First-principles data

Sr2(O2)F2 [C2/m], start: r²SCAN by G0W0 from r2SCAN -> lowest direct r2SCAN+G0W0 bandgap 6.96 eV, difference between the direct and fundamental band gaps (G0W0 from r2SCAN) 0.37 eV
Y4O5Se [#164], start: r²SCAN by G0W0 from r2SCAN -> lowest direct r2SCAN+G0W0 bandgap 4.20 eV, difference between the direct and fundamental band gaps (G0W0 from r2SCAN) 0.14 eV
CsNaLiAlO3 [#9] by G0W0 from r2SCAN -> lowest direct r2SCAN+G0W0 bandgap 6.11 eV, difference between the direct and fundamental band gaps (G0W0 from r2SCAN) 0.00 eV
Hf2N2Te [#15], start: r²SCAN by G0W0 from r2SCAN -> lowest direct r2SCAN+G0W0 bandgap 2.47 eV, difference between the direct and fundamental band gaps (G0W0 from r2SCAN) 0.14 eV
Li2CdI4 [#121], start: r²SCAN by G0W0 from r2SCAN -> lowest direct r2SCAN+G0W0 bandgap 5.02 eV, difference between the direct and fundamental band gaps (G0W0 from r2SCAN) 0.00 eV
Ac4TeSeS4 [#10], start: r²SCAN by G0W0 from r2SCAN -> lowest direct r2SCAN+G0W0 bandgap 3.61 eV, difference between the direct and fundamental band gaps (G0W0 from r2SCAN) 0.00 eV
AlGeO3 [#162], start: r²SCAN by G0W0 from r2SCAN -> lowest direct r2SCAN+G0W0 bandgap 6.24 eV, difference between the direct and fundamental band gaps (G0W0 from r2SCAN) 0.00 eV